Simulation summary

compound, space group, method, result
B2Nb2SO7, Cm, DFT (PBEsol), volume of the conventional unit cell 240.0 Å³; number of formula units Z 2; volume per atom 9.998 Å³
CdAl4Sb4S, I-4, r²SCAN+rVV10, unit cell volume (20 atoms) 556.2 Å³; volume per atom 27.81 Å³
Sc3InAlGaN6, Cm, MACE-MPA-0 (machine-learned potential), unit cell volume (24 atoms) 262.5 Å³
Ni3O2(BO3), Pbam, hybrid DFT (HSE06), unit cell volume 324.4 Å³; number of formula units Z 4; volume per atom 9.010 Å³
Ru2Ti2CN, Pm, PET-OMat-S (machine-learned potential), unit cell volume 70.93 Å³; number of formula units Z 1; volume per atom 11.82 Å³
FeGa3, P42/mnm, DFT (r2SCAN), unit cell volume (16 atoms) 248.3 Å³
NbNi5, Cmmm, HISS, volume of the unit cell (Z = 2) 135.8 Å³
ordered Sc0.4In0.2Al0.4N, R-3m, PET-OMat-S+D3(BJ) (machine-learned potential), volume of the unit cell (hexagonal axes) 309.1 Å³; number of atoms in the cell 30; volume per atom 10.30 Å³
Cu2SnSTe2, P3m1, r²SCAN-L, unit cell volume (Z = 1) 129.7 Å³
TaMo5N6, P3m1, DFT (r2SCAN), volume of the conventional unit cell (12 atoms) 144.8 Å³
CuGaS2, P3m1, PET-MAD-S 1.6 (machine-learned potential), cell volume V (4 atoms) 75.32 Å³
Sn3ZnO4, C2/m, DFT-LDA, unit cell volume (32 atoms) 508.2 Å³